Simulation summary

monoclinic Nb₄W₃ [C2/m] was studied in PBEsol+DMFT, where its electronic specific heat coefficient equals 11.011 mJ/(mol K²).